Simulation summary

SrCaAgP in F-43m; PBEsol (remark: doubtful: the gap is so narrow that the bands may be crossed or inverted); computed min. direct gap: 0.234 eV